First-principles data

Compound & Space group & Functional & Result \\
\hline
Cd3 S3 Se2 Te1 Zn3 & Cm & DFT-PBEsol & unit cell volume (Z = 2) 583.9 Å³ \\
AlNb2Mo3 & Cmmm & r2SCAN+SOC & unit-cell volume 194.8 Å³; number of formula units Z 2; volume per atom 16.23 Å³ \\
In1 O1 & I4/mmm & DFT-PBEsol & volume of the unit cell (8 atoms) 145.5 Å³ \\
Pd2AuZn6 & P-62m & DFT-PBEsol & conventional cell volume 130.1 Å³; number of formula units Z 1 \\
RbCaSbI6 & P312 & r2SCAN+D4 & cell volume V (9 atoms) 423.8 Å³ \\
V3S2Se4 & P3m1 & r2SCAN+D3(BJ) & cell volume (9 atoms) 179.1 Å³; volume per atom 19.90 Å³ \\
Ge1 O2 & I4$_1$/amd & DFT (LDA) & cell volume V (12 atoms) 121.5 Å³ \\
Ga1 In1 Sb2 & R-3m & SevenNet-l3i5 (machine-learned potential) & unit cell volume (hexagonal axes) 321.7 Å³; number of formula units Z 3 \\
Rb1 Te4 & P2$_1$/c & r2SCAN+rVV10 & cell volume V (20 atoms) 750.2 Å³ \\
Ga1 N3 Sc2 & I4/mmm & WC & cell volume (12 atoms) 129.5 Å³; volume per atom 10.80 Å³ \\
CsLi3Cl4 & Cmmm & rev-vdW-DF2 & unit cell volume (16 atoms) 379.9 Å³; volume per atom 23.74 Å³ \\
In2 Lu1 O6 Y1 & Imm2 & DFT-PBEsol & cell volume V (Z = 2) 263.1 Å³ \\
Li2 Pa1 S3 & C2/m & DFT-r2SCAN & unit cell volume (Z = 4) 495.6 Å³ \\
W5AlN6 & P3m1 & DFT-PBEsol & volume of the conventional unit cell 136.6 Å³; number of formula units Z 1 \\
Al2 Ga1 P3 & I-4m2 & optB88-vdW & volume of the conventional unit cell 250.5 Å³; number of atoms in the cell 12; volume per atom 20.87 Å³ \\
Al2 Co3 Fe1 & P4/mmm & r2SCAN+rVV10 & volume of the unit cell (6 atoms) 68.00 Å³ \\
Ba1 Li2 Mg2 Si2 & R-3m & PET-OMAD-S (machine-learned potential) & unit cell volume (hexagonal axes, Z = 3) 460.6 Å³ \\
Bi1 La4 Mg4 O2 P3 & Amm2 & DFT-HSE06 & cell volume V 574.4 Å³; number of atoms in the cell 28 \\
Ca1 Mg3 N6 Ta2 & P1 & PET-OMat-S (machine-learned potential) & cell volume V (Z = 1) 171.8 Å³ \\
La4Bi3Te & R-3m & r2SCAN+rVV10 & volume of the unit cell (hexagonal axes) 857.0 Å³; number of formula units Z 3 \\
La1 O8 Sc1 Ta2 & I-4 & MACE-MPA-0 (machine-learned potential) & unit cell volume 308.8 Å³; number of atoms in the cell 24 \\
Bi1 Cl6 Cs1 Pb1 & P312 & PET-MAD-S 1.6 (machine-learned potential) & cell volume V 353.8 Å³; number of atoms in the cell 9 \\
ordered Cs$_{0.5}$Rb$_{0.5}$CdSb$_{0.5}$As$_{0.5}$ & P4mm & DFT-PBEsol & cell volume V 192.1 Å³; number of atoms in the cell 6 \\
Hf1 Mo2 Ru4 Si5 & I4/mmm & DFT-r2SCAN & unit cell volume 325.4 Å³; number of formula units Z 2 \\